DFT results

RuZr$_{5}$ (C2/m) by DFT (r2SCAN) → bare Drude plasma energy 3.99 eV, lowest unscreened intraband plasma energy over electric-field directions 3.31 eV, lowest plasmon excitation energy 16.86 eV, absorptance averaged over the solar spectrum in the opaque limit 39 %, daylight transmission at 10 nm thickness 20 %, hyperbolic bandwidth 0.00 eV
InPt$_{2}$Ba$_{2}$ (C2/c) by DFT (r2SCAN) → bare Drude plasma energy 1.95 eV, lowest unscreened intraband plasma energy over electric-field directions 1.58 eV, −ε′/ε″ (633 nm) 0.19, absorptance averaged over the solar spectrum in the opaque limit 47 %, daylight transmission at 10 nm thickness 35 %, absorptive part ε$_{2}$ of the interband dielectric function averaged from 800 to 2500 nm 33
InZn$_{2}$Mg$_{3}$ (P4/mmm) by DFT (r2SCAN) → bare Drude plasma energy 8.87 eV, lowest unscreened intraband plasma energy over electric-field directions 8.74 eV, lowest plasmon excitation energy 11.67 eV, −ε′/ε″ (633 nm) 1.3, absorptance averaged over the solar spectrum in the opaque limit 14 %, daylight transmission at 10 nm thickness 18 %
Ga$_{2}$InLa$_{2}$ (Cmmm) by DFT (r2SCAN) → bare Drude plasma energy 3.00 eV, lowest unscreened intraband plasma energy over electric-field directions 2.49 eV, lowest plasmon excitation energy 12.58 eV, −ε′/ε″ (633 nm) 0.02, absorptance averaged over the solar spectrum in the opaque limit 44 %, daylight transmission at 10 nm thickness 22 %
SnScTe$_{3}$ (P2$_{1}$/m) by r2SCAN+rVV10 → bare Drude plasma energy 1.78 eV, lowest unscreened intraband plasma energy over electric-field directions 1.07 eV, lowest plasmon excitation energy 16.17 eV, absorptance averaged over the solar spectrum in the opaque limit 58 %, daylight transmission at 10 nm thickness 30 %, hyperbolic bandwidth 0.02 eV
Sn$_{2}$AuSb (R3m) by r2SCAN+rVV10 → bare Drude plasma energy 7.16 eV, lowest unscreened intraband plasma energy over electric-field directions 6.09 eV, lowest plasmon excitation energy 12.80 eV, −ε′/ε″ (633 nm) 0.95, absorptance averaged over the solar spectrum in the opaque limit 24 %, daylight transmission at 10 nm thickness 17 %
AuAg$_{2}$Ge (F-43m) by DFT (r2SCAN) → bare Drude plasma energy 5.71 eV, lowest plasmon excitation energy 11.76 eV, −ε′/ε″ (633 nm) 0.30, absorptance averaged over the solar spectrum in the opaque limit 36 %, daylight transmission at 10 nm thickness 17 %, absorptive part ε$_{2}$ of the interband dielectric function averaged from 800 to 2500 nm 24
Ru$_{4}$WV$_{5}$ (P4/mmm) by DFT (r2SCAN) → bare Drude plasma energy 4.82 eV, lowest unscreened intraband plasma energy over electric-field directions 4.17 eV, lowest plasmon excitation energy 11.27 eV, absorptance averaged over the solar spectrum in the opaque limit 36 %, daylight transmission at 10 nm thickness 12 %, hyperbolic bandwidth 0.00 eV
Sr2Pd6As5 (I4/mmm) by DFT (r2SCAN) → bare Drude plasma energy 4.29 eV, lowest unscreened intraband plasma energy over electric-field directions 3.69 eV, lowest plasmon excitation energy 14.16 eV, −ε′/ε″ (633 nm) 0.19, absorptance averaged over the solar spectrum in the opaque limit 45 %, daylight transmission at 10 nm thickness 41 %
NbTi$_{5}$Sb$_{2}$ (P-4m2) by DFT (r2SCAN) → bare Drude plasma energy 2.47 eV, lowest plasmon excitation energy 18.16 eV, −ε′/ε″ (633 nm) 0.08, absorptance averaged over the solar spectrum in the opaque limit 42 %, daylight transmission at 10 nm thickness 22 %, hyperbolic bandwidth 0.00 eV
LuFe4B (P6/mmm) by DFT (r2SCAN) → bare Drude plasma energy 3.49 eV, lowest unscreened intraband plasma energy over electric-field directions 2.82 eV, lowest plasmon excitation energy 16.36 eV, −ε′/ε″ (633 nm) 0.12, absorptance averaged over the solar spectrum in the opaque limit 40 %, daylight transmission at 10 nm thickness 22 %
NbPd4In (C2/m) by DFT (r2SCAN) → bare Drude plasma energy 4.47 eV, lowest unscreened intraband plasma energy over electric-field directions 3.59 eV, absorptance averaged over the solar spectrum in the opaque limit 40 %, daylight transmission at 10 nm thickness 18 %, hyperbolic bandwidth 0.00 eV, absorptive part ε$_{2}$ of the interband dielectric function averaged from 800 to 2500 nm 36
Ga$_{2}$Cu$_{2}$Sc$_{3}$ (Immm) by DFT (r2SCAN) → bare Drude plasma energy 3.95 eV, lowest unscreened intraband plasma energy over electric-field directions 2.25 eV, lowest plasmon excitation energy 13.65 eV, −ε′/ε″ (633 nm) 0.40, absorptance averaged over the solar spectrum in the opaque limit 41 %, daylight transmission at 10 nm thickness 37 %
Y3Ni2In3 (P-62m) by DFT (r2SCAN) → bare Drude plasma energy 3.74 eV, lowest unscreened intraband plasma energy over electric-field directions 2.89 eV, lowest plasmon excitation energy 13.24 eV, −ε′/ε″ (633 nm) 0.19, absorptance averaged over the solar spectrum in the opaque limit 40 %, daylight transmission at 10 nm thickness 28 %
HfPtAu2 (Pmmn) by DFT (r2SCAN) → bare Drude plasma energy 4.33 eV, lowest unscreened intraband plasma energy over electric-field directions 3.66 eV, lowest plasmon excitation energy 12.49 eV, absorptance averaged over the solar spectrum in the opaque limit 48 %, daylight transmission at 10 nm thickness 26 %, hyperbolic bandwidth 0.00 eV
CuPd$_{3}$La$_{2}$Sb$_{4}$ (P-4m2) by DFT (r2SCAN) → bare Drude plasma energy 3.47 eV, lowest unscreened intraband plasma energy over electric-field directions 3.02 eV, lowest plasmon excitation energy 14.04 eV, absorptance averaged over the solar spectrum in the opaque limit 46 %, daylight transmission at 10 nm thickness 26 %, hyperbolic bandwidth 0.00 eV